Computed values

Crystal, Space group, Case, Functional, Remark, Result
ZrTeS, C2/m, -, r²SCAN+rVV10, -, electric field gradient V_zz at S 1.05 ×10²¹ V/m²; η_Q(S) 0.17; S NQCC (absolute value) 1.75 MHz; highest pure quadrupole resonance frequency of sulfur 0.881 MHz
Si42.86N57.14 glass, -, S_N, hybrid DFT (HSE06), this method failed its lab check in oxides; a learned potential made the glass; the carrier often lies away from the defect, site-to-site standard deviation of the ε(+2/+1) transition level relative to the valence band maximum 0.22 eV; site-to-site standard deviation of the ε(+1/0) transition level relative to the valence band maximum 0.41 eV